When monoclinic Ga<sub>3</sub>AsTeSe<sub>2</sub>(310) surface (Cm) is calculated with r2SCAN+rVV10, the surface energy is 0.60 J/m2.

When hexagonal BaPdO<sub>3</sub>(11-20) surface (P6<sub>3</sub>mc) (5.7 Å film) is calculated with DFT (PBEsol), the surface energy is 0.70 J/m2.

When the (111) surface of Ba2HoRuO6 (Fm-3m) (ending in half a plane of Ho over BaO3) is calculated with r2SCAN meta-GGA, the surface energy is 1.60 J/m2.

We ran r2SCAN meta-GGA on the (001) surface of NbIrCu (Pnma) and found that its surface energy is 2.48 J/m2.

When B2 iron rhodium(110) surface (Pm-3m) is calculated with r2SCAN meta-GGA, the surface energy is 2.10 J/m2.

We ran r2SCAN+SOC on rhombohedral LaYAsSb(11-20) surface (R3m) (4.3 Å film) (remark: doubtful: it includes the strain energy of another functional's geometry) and found that its surface energy is 0.93 J/m2.

When monoclinic ordered PdSe<sub>0.5</sub>S<sub>1.5</sub>(100) surface (P2<sub>1</sub>) (17.3 Å film) is calculated with r2SCAN+rVV10 (remark: doubtful: it includes the strain energy of another functional's geometry), the surface energy is 0.76 J/m2.

We ran r2SCAN+rVV10 on the (105) surface of Y3SiTe2 (Immm) and found that its surface energy is 0.79 J/m2.

We ran r2SCAN+rVV10 on the (001) surface of Sr3BiP (Pnma) (ending in 2 Sr over Sr) and found that its surface energy is 0.69 J/m2.

We ran r2SCAN meta-GGA on the (10-10) surface of SrGa2O4 (P63) and found that its surface energy is 1.31 J/m2.

When LiNbO3-type zinc metagermanate(01-15) surface (R3c) is calculated with r2SCAN meta-GGA, the surface energy is 1.24 J/m2.

We ran HSE06 hybrid DFT on the (0001) surface of Co4Ni3 (P63/m) (4.0 Å film) (remark: doubtful: it includes the strain energy of another functional's geometry) and found that its surface energy is 1.67 J/m2.

When hexagonal CoAl<sub>6</sub>Ge<sub>2</sub>(10-10) surface (P-62m) (17.2 Å film) is calculated with HSE06 hybrid DFT (remark: doubtful: it includes the strain energy of another functional's geometry), the surface energy is 0.82 J/m2.

We ran r2SCAN meta-GGA on the (102) surface of Mg2SnGeP4 (I-4) and found that its surface energy is 0.83 J/m2.

We ran r2SCAN+rVV10 on the (40-41) surface of PtTe6 (R-3) and found that its surface energy is 0.37 J/m2.

We ran HSE06 hybrid DFT on tetragonal Mg<sub>2</sub>Y<sub>3</sub>(101) surface (P4/mmm) (10.9 Å film) (remark: doubtful: it includes the strain energy of another functional's geometry) and found that its surface energy is 1.01 J/m2.